Task: estimate the PBE result for IrLaSi$_{3}$ [I4mm].
Answer: conventional cell volume (10 atoms) 182.8 Å³

Q: What does r2SCAN give for ZrNF [P2$_{1}$/c]?
A: The cell volume V (12 atoms) is 152.0 Å³ and the volume per atom is 12.67 Å³.

Q: What does LDA give for SiS$_{2}$ [Pna2$_{1}$]?
A: The volume of the unit cell (12 atoms) is 244.5 Å³.

Task: estimate the LAK result for La3Si2 [P4/mbm].
Answer: cell volume (Z = 2) 294.2 Å³

Q: What does r2SCAN give for Sb$_{2}$Ga$_{2}$S$_{5}$Se [C2]?
A: The unit cell volume is 522.2 Å³ and the number of formula units Z is 2.

Task: estimate the PBE result for Ti$_{2}$SiO$_{6}$ [C2].
Answer: unit-cell volume (Z = 2) 323.4 Å³

Q: What does r2SCAN give for La2IrGe [P21/m]?
A: The cell volume (Z = 2) is 207.4 Å³.

Task: estimate the r²SCAN+rVV10 result for CaZrN2 [R-3m].
Answer: cell volume V (hexagonal axes) 158.3 Å³, number of atoms in the cell 12 and volume per atom 13.19 Å³